formula	space group	system	method	Eg (DMFT, paramagnetic) [eV]	long-time μ_loc (DMFT) [μB]	max. local √⟨m_z²⟩ (DMFT) [μB]
Mn2As	#129	double counting: fixed, bands: pbesol, kelvin: 600	PBEsol+DMFT at 600 K with a fixed double counting, paramagnetic	0.0	3.70	3.82